Simulation summary

| Compound | Space group | System | Functional | Remark | Result |
|---|---|---|---|---|---|
| ordered Ga0.25Al0.75P0.75Sb0.25 | No. 8 | - | r2SCAN | - | lattice parameter a 14.81 Å; b-axis lattice constant 3.981 Å; c lattice constant 6.895 Å; ρ 3.368 g cm⁻³; average distance from each atom to its closest neighbor 2.409 Å; β angle of the conventional unit cell 117.6 degrees |
| MnAg4ZnAl2 | No. 123 | - | PBEsol | - | theoretical band gap 0.00 eV |
| Ti3Ca/a-HfO2 stack | - | - | r2SCAN | a learned potential made the glass; this method failed a lab check: effective work function on HfO₂ | effective workfunction Φ_eff 3.212 eV |
| FeGa2Al6 | P-62m | spins 120° spiral | LDA | - | atomic volume 15.0 Å3/atom |
| ordered InSe0.5S0.5 | No. 8 | - | TASK | - | theoretical minimum direct band gap 2.321 eV |
| SnS2 | R-3m | - | rev-vdW-DF2 | - | effective mass of electrons 0.43 m_0 |
| Pd2CrO6 | No. 2 | - | r²SCAN+rVV10 | - | volume magnetization μ_0M 0.23 T |
| M'-TbTaO4 | - | conduction electrons | r²SCAN + spin-orbit coupling | - | Seebeck coefficient α for a doping density of 1e+18/cm³ at 300 K -629 uV/K; Seebeck coefficient α for a doping density of 1e+19/cm³ at 300 K -432 uV/K; Seebeck coefficient α for a doping density of 1e+20/cm³ at 300 K -238 uV/K; Seebeck coefficient α for a doping density of 1e+21/cm³ at 300 K -79 uV/K |
| NbCoB2 | Pnma | - | r2SCAN | - | pressure coefficient of the highest-frequency mode 4.0 cm-1/GPa; Gruneisen parameter of the highest phonon mode 1.47; lowest mode Grüneisen constant from 50 cm-1 upwards 1.22; bulk modulus 275 GPa |
| SrCa4O5 | C2/m | interstitial O, in the growth that favours it most | r²SCAN with HSE06 band edges | - | formation energy at the VBM for charge state +1 1.60 eV; formation energy at the VBM for charge state 0 1.99 eV; formation energy at the VBM for charge state -1 5.33 eV; formation energy at the VBM for charge state -2 8.39 eV |
| Sr5(BO3)3Cl | No. 20 | - | r2SCAN | signs depend on the cell's orientation | piezoelectric modulus e14 -0.05 C m⁻²; piezoelectric modulus e25 -0.56 C m⁻²; piezoelectric modulus e36 0.09 C m⁻² |
| SrCa3Mn3TiO12 | Amm2 | - | r²SCAN+U | - | magnitude of C_Q(Ti) 22.8 MHz; highest zero-field quadrupole resonance frequency of the Ti nuclei 4.89 MHz |
| Cu6SnWS8 | No. 216 | tungsten antisite on the tin site (W_Sn), in the growth regime where the defect forms most readily | r²SCAN with HSE06 band edges | further charges may be stable | formation energy at the VBM for charge state +2 -0.32 eV; formation energy at the VBM for charge state +1 0.28 eV; formation energy at the VBM for charge state 0 1.27 eV |
| Li3AmAs2 | No. 164 | - | r2SCAN | - | plasma energy ħω_p 2.49 eV; RMS Fermi velocity 2.92 ×10⁵ m/s; resistivity–mean free path product (ρλ) 24.0 ×10⁻¹⁶ Ω m²; smallest intraband plasma frequency 1.10 eV; Drude plasma energy (maximum over directions) 2.95 eV; best-axis ρλ 17.5 ×10⁻¹⁶ Ω m² |
| Tl2CdBr3Cl | No. 71 | - | r²SCAN+rVV10 | - | E(VB) − E(VB−1) 0.30 eV |
| CaGaSb | No. 63 | - | r²SCAN+rVV10 | - | solar absorptance of an opaque sample 59 %; daylight transmittance of a 10 nm film 25 %; width of the energy range where the principal components of Re ε differ in sign 0.00 eV; average interband contribution to Im(ε) in the 800–2500 nm range 3.9 |